{"formula": "LaNdO3", "sg": "#156", "xc": "SevenNet-l3i5 (machine-learned potential)", "unit-cell volume [Å³]": 80.75, "number of atoms in the cell": 5, "volume per atom [Å³]": 16.15}
{"formula": "Y2Ni2O5", "sg": "#12", "xc": "r2SCAN+U", "unit-cell volume (Z = 4) [Å³]": 410.4}
{"formula": "1T-HfTe2", "sg": "#164", "xc": "r2SCAN+rVV10", "unit-cell volume (Z = 1) [Å³]": 92.55}
{"formula": "GeHfBr6", "sg": "C2/m", "xc": "r2SCAN+rVV10", "unit-cell volume [Å³]": 485.8, "number of atoms in the cell": 16, "volume per atom [Å³]": 30.36}
{"formula": "Fr2NiCl5", "sg": "P4/mmm", "xc": "r2SCAN+U+rVV10", "unit-cell volume [Å³]": 261.8, "number of atoms in the cell": 8, "volume per atom [Å³]": 32.72}
{"formula": "La4Rh2Au", "sg": "#122", "xc": "DFT (r2SCAN)", "unit-cell volume (Z = 4) [Å³]": 762.7, "volume per atom [Å³]": 27.24}
{"formula": "Y2Rh3Ga", "sg": "#166", "xc": "DFT (r2SCAN)", "unit-cell volume (hexagonal axes, Z = 3) [Å³]": 319.1}
{"formula": "ordered Sn0.5Si0.5O2", "sg": "#22", "xc": "DFT (PBE)", "unit-cell volume (48 atoms) [Å³]": 853.8}
{"formula": "VAu", "sg": "#65", "xc": "r2SCAN+SOC", "unit-cell volume (Z = 4) [Å³]": 121.8}
{"formula": "WPt2Si3", "sg": "#26", "xc": "PET-OMat-S (machine-learned potential)", "unit-cell volume (12 atoms) [Å³]": 180.7}
{"formula": "Mn2Ni2PdCu", "sg": "#123", "xc": "DFT (PBEsol)", "unit-cell volume [Å³]": 73.46, "number of atoms in the cell": 6, "volume per atom [Å³]": 12.24}
{"formula": "Ir4MgZnAl2", "sg": "#139", "xc": "DFT (r2SCAN)", "unit-cell volume (16 atoms) [Å³]": 219.5}
{"formula": "SrAu4Zn2", "sg": "#139", "xc": "DFT (r2SCAN)", "unit-cell volume (Z = 2) [Å³]": 267.1}
{"formula": "chalcopyrite ZnSiP2", "xc": "hybrid DFT (HSE06)", "unit-cell volume [Å³]": 305.5, "number of formula units Z": 4}
{"formula": "BaGa6", "sg": "P4/mmm", "xc": "DFT (r2SCAN)", "unit-cell volume (Z = 1) [Å³]": 155.7}
{"formula": "MgGeF6", "sg": "#163", "xc": "DFT (PBEsol)", "unit-cell volume (16 atoms) [Å³]": 185.5, "volume per atom [Å³]": 11.59}